Computed values

According to r2SCAN, RbBa2TeO6 (P21/c) has a D(E_F) with spin-orbit interaction of 0.29 per eV per atom.
According to r2SCAN, Ni3Au2Zn4 (C2/m) has a D(E_F) with spin-orbit interaction of 0.43 per eV per atom.